First-principles data

r²SCAN predicts that TiPbCSn [P3m1, no. 156] (remark: another spin order may be lower) has a magnetic moment per formula unit of 1.27 μB.
r²SCAN gives Hf2Ti3Zn3 [Pmmm, no. 47] a magnetic moment per formula unit of 0.00 μB.
r²SCAN predicts that LaTiSbO6 [P312, no. 149] has a magnetic moment of 0.00 μB per formula unit.
r²SCAN predicts that LiAlC [Pnma] has a net moment per formula unit of 0.00 μB.
r²SCAN predicts that hafnium pentatelluride [Cmcm, no. 63] has a net magnetic moment of 0.00 μB per formula unit.
GGA-PBE predicts that Y2Hf4O11 [Cm, no. 8] has a net moment m per formula unit of 0.00 Bohr magnetons.
r²SCAN+rVV10 gives GaVI2Br [Cmcm, no. 63] (remark: the magnetic order is undecided) a magnetic moment of 3.0 μB/formula unit.
r²SCAN predicts that Zr3TaFe4 [P4/mmm] has a magnetic moment of 0.00 μB per formula unit.
r²SCAN gives Ba2CuNbO6 [Fm-3m, no. 225] a total spin moment per formula unit of 0.00 μB.
r²SCAN+rVV10 gives lead metavanadate [C2/m, no. 12] a net moment of 0.00 μB/formula unit.
r²SCAN gives Mg6Se5S [P31m, no. 157] a net moment per formula unit of 0.00 μB.
HSE gives potassium cyanide [R3m, no. 160] a M_tot of 0.00 μB per formula unit.
r²SCAN+rVV10 predicts that Hf3WN [Cmcm] has a magnetic moment of 0.00 μB per formula unit.
r²SCAN gives Cr5O8 [R-3m] a net magnetic moment of 2.00 μB/formula unit.
r²SCAN+rVV10 gives CaMg2Bi2 [P6_3/mmc, no. 194] a magnetic moment of 0.00 μB per formula unit.
r²SCAN gives AcMnN2 [P1] a net moment per formula unit of 0.00 μB.
r²SCAN predicts that Ta2Fe [P-3m1] has a magnetic moment of 0.00 μB/formula unit.
AM05 predicts that Zn2TiMnO6 [P4/mmm, no. 123] (remark: not the ground state) has a total magnetic moment per formula unit of 3.00 μB.
r²SCAN predicts that CrSnSe3 [R-3, no. 148] has a M_tot of 2.45 μB per formula unit.
r²SCAN gives La2Y3Sc [C2/c] a total spin moment per formula unit of 0.00 μB.
r²SCAN gives LaYMg4 [F-43m] a total spin moment of 0.00 μB per formula unit.
r²SCAN+rVV10 gives CoNi4Pd3 [Cmmm, no. 65] (remark: another spin order may be lower) a total spin moment of 6.30 μB/formula unit.
r²SCAN+rVV10 predicts that K3SmBr6 [R3] (remark: 4f moments left out) has a net moment of 0.00 μB/formula unit.
GGA-PBEsol predicts that L10 MnGa [P4/mmm, no. 123] (remark: other calculations of this phase find no net moment) has a total spin moment of 2.51 μB/formula unit.